Task: estimate the r²SCAN result for Y$_{5}$Si$_{3}$N$_{9}$ (Cmce).
Answer: computed Kane energy parameter of the lowest vertical band-to-band transition 0.00 eV

Task: estimate the r²SCAN result for K2Zn3Se4 (Ibam).
Answer: computed Kane energy parameter of the lowest vertical band-to-band transition 6.24 eV